Fe2PdCo3Ni3 (#157) was studied in LAK (remark: another spin order may be lower), where its magnetic moment equals 13.81 μB per formula unit.